Computed values

formula & space group & functional & result \\
\hline
hexagonal AgMg6Sc & P-6m2 & DFT-r2SCAN & Vzz(Sc) 1.98 ×10²¹ V/m²; ηQ(Sc) 0.00; size of the Sc NMR quadrupolar coupling CQ 10.5 MHz; highest Sc NQR frequency 2.25 MHz; Vzz(Ag) -1.28 ×10²¹ V/m²; ηQ(Ag) 0.00 \\
orthorhombic ZnPt2Fe & Pmmm & DFT-r2SCAN & mean atomic volume 14.1 Å³/atom \\
Y2Se3 & C2/c & r2SCAN+rVV10 shifted to the HSE06 gap & theoretical absorption onset energy minus bandgap 0.42 eV; absorption threshold for vertical transitions at α = 10 μm⁻¹ 3.03 eV; linear absorption coefficient (direct transitions, 589 nm) 0.00 per μm; limiting efficiency of a 0.5-micrometre-thick solar cell based on the direct absorption spectrum 10.7 % \\
orthorhombic Mn3As & Cmcm & r2SCAN+rVV10 & density ρ 6.88 g cm⁻³; cohesive energy Ec 3.66 eV/atom; total DOS at the Fermi energy 0.34 per eV per atom \\